Simulation summary

With r²SCAN+rVV10, we obtain for a Ga(111)/CaAg(010) stack a work of separation of 1.92 J/m², a shortest distance across of 2.60 Å and a contact potential of 1.67 eV.
With r²SCAN+rVV10, we obtain for a Ti3O(10-11)/Ru(10-11) stack a work of separation of 5.55 J/m², a shortest distance across of 2.32 Å and a contact potential of -1.55 eV.
With r²SCAN+rVV10, we obtain for a BaAgP(0001)/AgScSe2(0001) stack a work of separation of 1.82 J/m², a shortest distance across of 2.40 Å and an interface dipole of -1.68 eV.
With r²SCAN+rVV10, we obtain for a Ti2GaN(0001)/Au(111) stack a work of separation of 4.76 J/m², a shortest distance across of 2.78 Å and a contact potential of -0.378 eV.
With r²SCAN+rVV10, we obtain for Ag(111) on Al2O3(11−20) (corundum structure) (remark: this method failed a lab check: a work of adhesion's change between two substrates) a work of separation of 0.74 J/m², a work of adhesion (at most twice the metal's surface energy) of 0.74 J/m² and a contact angle of 114 degrees. When Ag on Al2O3 is measured, the work of adhesion is 0.435 J/m² (polycrystal, sintered at 700 C in H2).
With r²SCAN+rVV10, we obtain for Pm-3m BaMoO3(100) on P213 CoSi(100) a work of separation of 2.03 J/m², a shortest distance across of 1.81 Å and a contact potential of -1.55 eV.
Calculations on the Re(0001)/spinel-type MgAl2O4(001) interface with r²SCAN+rVV10 (remark: this method failed a lab check: a work of adhesion's change between two substrates) yield a work of separation of 0.86 J/m², a work of adhesion (at most twice the metal's surface energy) of 0.86 J/m² and a contact angle of 137 degrees.
Calculations on Ga(010) on ZnTiO3(10−14) (ilmenite structure) with r²SCAN+rVV10 (remark: this method failed a lab check: a work of adhesion's change between two substrates) yield a work of separation of 0.85 J/m², a work of adhesion (at most twice the metal's surface energy) of 0.85 J/m² and a contact angle of 111 degrees.
Calculations on a Cu(100)/La3TaO7(100) stack with r²SCAN+rVV10 (remark: this method failed a lab check: work of separation) yield a work of separation of 0.724 J/m².
With r²SCAN+rVV10, we obtain for I-4 Cu2ZnSnS4(100) on C2/c Y2MoO6(100) a work of separation of 1.17 J/m², a shortest distance across of 1.93 Å and an interface dipole of 0.38 eV.
Calculations on an ilmenite-type CaSnO3(0001)/SrGa4O7(100) stack with r²SCAN+rVV10 yield a work of separation of 2.25 J/m², a shortest distance across of 1.85 Å and an interface dipole of -3.81 eV.
With r²SCAN+rVV10, we obtain for a Nb5Si3(110)/Ag2F(01-11) stack a work of separation of 2.92 J/m², a shortest distance across of 1.99 Å and a contact potential of -0.67 eV.
With r²SCAN+rVV10, we obtain for an AlN(10-10)/ScN(100) stack a work of separation of 1.59 J/m², a shortest distance across of 2.01 Å and an interface dipole of 0.92 eV.
Calculations on a Bi2Te2Se(0001)/TiS2(0001) stack with r²SCAN+rVV10 yield a work of separation of 0.26 J/m², a shortest distance across of 3.42 Å and an interface dipole of -0.49 eV.
With r²SCAN+rVV10, we obtain for a MgBr2(0001)/MnPS3(001) stack a work of separation of 0.186 J/m², a shortest distance across of 3.56 Å and an interface dipole of -0.0177 eV.
With r²SCAN+rVV10, we obtain for a CsHgF3(110)/AgGaTe2(101) stack a work of separation of 0.85 J/m², a shortest distance across of 1.83 Å and an interface dipole of 0.43 eV.